Sn point defect in the Al29Ga19N48 host
functional: our DFT code (r2SCAN, Freysoldt)
(+/−) CTL depth: -0.00158 eV
U parameter of the defect centre: 0.0948 eV
optical ionization energy E_opt: 1.22 eV

strained Al28Ga20N48:Se with ε = +1%
functional: VASP (PBEsol, Makov-Payne)
(+/−) CTL depth: -0.607 eV
U parameter of the defect centre: 1.30 eV
optical ionization energy E_opt: 0.00784 eV